Simulation summary

| crystal | space group | method | remark | energy of mixing from Ta4SeS11 and Nb4SeS11 in the Pm structure [meV/atom] |
|---|---|---|---|---|
| ordered Ta0.5Nb0.5Se0.25S2.75 | Pm | DFT-LDA | doubtful: it includes the strain energy of another functional's geometry | -2.093 |